formula; space group; case; functional; remark; result
GaCu3Sr2Ge4; P-4m2; -; DFT (r2SCAN); -; "states at the Fermi level per eV per atom of its element (Sr 4d) 0.27; states at the Fermi level per eV per atom of its element (Cu 3d) 0.14; states at the Fermi level per eV per atom of its element (Ga 4s) 0.059; states at the Fermi level per eV per atom of its element (Ga 4p) 0.11; states at the Fermi level per eV per atom of its element (Ge 4s) 0.036; states at the Fermi level per eV per atom of its element (Ge 4p) 0.44"
TiYP2; R-3m; -; hybrid DFT (HSE06); -; lowest optical phonon at the zone centre (negative if imaginary) 166.2 cm⁻¹
Al7Pd2Y3; R-3m; -; DFT (r2SCAN); -; resistivity times mean free path along worst axis 27.1 ×10⁻¹⁶ Ω m²
RbCsSiSeS2; C2/m; -; r²SCAN+rVV10; -; "electrons per atom (filled shells, Cs 5p) 6.0; band centre from the valence band top (filled shells, Cs 5p) -7.71 eV; electrons per atom (filled shells, Rb 4p) 6.0; band centre from the valence band top (filled shells, Rb 4p) -10.20 eV; electrons per atom (filled shells, Si 3p) 2.2; electrons per atom (filled shells, Se 4p) 4.9"
a-Ba0.36Zr0.33Hf0.31ON0.43; -; -; DFT (r2SCAN); a learned potential made the glass; static dielectric constant 18.4
Y2SrO4; Cmcm; Mg at the Y position (Mg_Y), at the allowed chemical potentials that minimize its formation energy; r²SCAN with HSE06 band edges; -; formation energy with Fermi level in mid gap 0.59 eV
GaSnAgF6; P3; -3% biaxial strain parallel to (0001); RS-DDH; -; calculated band gap 6.27 eV
La2Pt6Si; P-3m1; -; DFT (r2SCAN); -; "interband ε2 (0.5 eV) 58; interband ε2 (0.75 eV) 40; interband ε2 (1 eV) 23; interband ε2 (1.25 eV) 19; interband ε2 (1.5 eV) 22; interband ε2 (2 eV) 24"
GaCo4Mn3; I4/mmm; -; r²SCAN+SOC; -; "magnetic anisotropy constant 0.040 MJ/m³; magnetic anisotropy energy 0.0033 meV per magnetic atom; spin magnetisation 1.55 T"
Np2O2Te; I4/mmm; -; DFT (r2SCAN); -; "hole mass (in the ab plane) 7.7 m_e; hole mass (along c) 7.4 m_e"
InCaF5; C2/c; In-on-Ca antisite defect (In_Ca), at the allowed chemical potentials that minimize its formation energy; r²SCAN with HSE06 band edges; -; "formation energy with Fermi level at valence band top (charge +1) -4.99 eV; formation energy with Fermi level at valence band top (charge 0) 0.94 eV; formation energy with Fermi level at valence band top (charge -1) 6.47 eV"
AuPt4Ca; F-43m; -; DFT (r2SCAN); -; bulk modulus 168 GPa
InZnAu4; Imma; -; DFT (r2SCAN); -; "unscreened plasma energy of free electrons 7.56 eV; least unscreened plasma energy over polarisations 7.14 eV; plasmonic quality −ε1/ε2 at 633 nm 2.2; sunlight absorbed by an opaque piece 19 %; daylight through a 10 nm film 35 %; width of hyperbolic range 0.00 eV"
TaZnO3F; P-1; -; DFT (r2SCAN); -; "mean phonon frequency (Zn) 176 cm-1; mean phonon frequency (Ta) 190 cm-1; mean phonon frequency (O) 469 cm-1; mean phonon frequency (F) 288 cm-1"
Co2BiO6; P42/mnm; -; hybrid DFT (HSE06); -; "density 7.45 g/cm³; energy above competing phases 270 meV/atom"
Ga3LaGe; Cmcm; -; DFT (r2SCAN); -; "states at the Fermi level per eV per atom of its element (La 5d) 0.49; states at the Fermi level per eV per atom of its element (La 4f) 0.13; states at the Fermi level per eV per atom of its element (Ga 4s) 0.058; states at the Fermi level per eV per atom of its element (Ga 4p) 0.21; states at the Fermi level per eV per atom of its element (Ge 4s) 0.079; states at the Fermi level per eV per atom of its element (Ge 4p) 0.18"